First-principles data

* Cs2O [P-3m1, trigonal]: r2SCAN+rVV10 net moment 0.00 μB/atom
* AgCo2Ge [Fm-3m], on the lattice of LiCo2Ge: r²SCAN (remark: doubtful) net moment 0.32 μB/atom